1. orthorhombic CoPt2Cu3 in Pmmm: HSE06 volume of the unit cell 79.85 Å³, number of formula units Z 1
2. TaNb2AuC2S in R3m: r2SCAN volume of the unit cell (hexagonal axes) 299.7 Å³, number of atoms in the cell 21, volume per atom 14.27 Å³
3. monoclinic WMo3Te2S6 in Pm: rev-vdW-DF2 volume of the unit cell 238.4 Å³, number of atoms in the cell 12
4. löllingite (FeAs2): TM volume of the unit cell 87.74 Å³, number of formula units Z 2
5. AlGaN2 in R-3m: PET-OMat-S (machine-learned potential) volume of the unit cell (hexagonal axes) 108.9 Å³, number of formula units Z 3
6. tetragonal InBi in P4/nmm: PET-OMat-S (machine-learned potential) volume of the unit cell (4 atoms) 125.7 Å³, volume per atom 31.43 Å³
7. monoclinic GeSe2O6 in P2_1/c: PBE volume of the unit cell (Z = 2) 251.3 Å³, volume per atom 13.96 Å³
8. tetragonal Lu2HfN2S2 in I4/mmm: PBEsol volume of the unit cell (14 atoms) 228.8 Å³, volume per atom 16.34 Å³
9. rhombohedral Sn5GeN8 in R-3m: PET-MAD-S 1.6 (machine-learned potential) volume of the unit cell (hexagonal axes) 531.0 Å³, number of formula units Z 3, volume per atom 12.64 Å³
10. tetragonal Ga2TeSe in P4/mmm: LDA volume of the unit cell 87.71 Å³, number of formula units Z 1
11. hexagonal LuAl5 in P6/mmm: PBEsol volume of the unit cell 110.8 Å³, number of atoms in the cell 6, volume per atom 18.47 Å³
12. LiSbP2Se6 in P21: r2SCAN volume of the unit cell (20 atoms) 527.0 Å³
13. hexagonal TaMnSi in P-62m: PET-OMat-S (machine-learned potential) volume of the unit cell 123.9 Å³, number of atoms in the cell 9
14. tetragonal Y3CuZnAg in I4/mmm: vdW-DF3-opt1 volume of the unit cell (Z = 4) 518.6 Å³
15. LuPt2Ge in Cmcm: r2SCAN volume of the unit cell (Z = 4) 279.2 Å³, volume per atom 17.45 Å³
16. monoclinic Fe5O2F8 in P2_1: r2SCAN+U volume of the unit cell (Z = 2) 351.3 Å³
17. monoclinic Nb3AsP2 in Cm: PBEsol volume of the unit cell 385.5 Å³, number of formula units Z 4, volume per atom 16.06 Å³
18. TaRuC2 in P4/mmm: PBE volume of the unit cell (4 atoms) 42.88 Å³
19. C6H8N2O2Se in P21/c: rVV10 volume of the unit cell 751.2 Å³, number of atoms in the cell 76
20. monoclinic SrZrGe2O7 in C2: r2SCAN+rVV10 volume of the unit cell 303.2 Å³, number of atoms in the cell 22
21. NaLuS2 in I41/amd: HSE06 volume of the unit cell 342.3 Å³, number of atoms in the cell 16
22. orthorhombic TiCr3 in Immm: PBEsol volume of the unit cell 97.24 Å³, number of formula units Z 2
23. orthorhombic In2GaSe3 in Immm: r2SCAN volume of the unit cell 287.9 Å³, number of atoms in the cell 12
24. Cu2GaAl3 in P-4m2: r2SCAN volume of the unit cell 94.02 Å³, number of formula units Z 1, volume per atom 15.67 Å³
25. triclinic Ag8Hg8FeSb7Se16 in P1: r2SCAN+rVV10 volume of the unit cell (Z = 1) 1009 Å³, volume per atom 25.23 Å³
26. Cs3AlBi2 in P21/c: r2SCAN+rVV10 volume of the unit cell (Z = 4) 1123 Å³
27. cubic CsRbSnI6 in F-43m: BLYP volume of the unit cell 1937 Å³, number of atoms in the cell 36
28. monoclinic SrCm2HfO6 in P2_1: r2SCAN volume of the unit cell 293.6 Å³, number of atoms in the cell 20, volume per atom 14.68 Å³
29. monoclinic CaAl2Ge2 in C2/m: PET-MAD-S 1.6 (machine-learned potential) volume of the unit cell 215.6 Å³, number of atoms in the cell 10
30. YHfRu2 in P4/mmm: MACE-MPA-0 (machine-learned potential) volume of the unit cell 74.00 Å³, number of atoms in the cell 4
31. tetragonal Y2GaAl in P4/mmm: MS1 volume of the unit cell (4 atoms) 92.34 Å³, volume per atom 23.08 Å³
32. rhombohedral Ba3La3YO9 in R3: SevenNet-l3i5 (machine-learned potential) volume of the unit cell (hexagonal axes) 938.7 Å³, number of atoms in the cell 48, volume per atom 19.56 Å³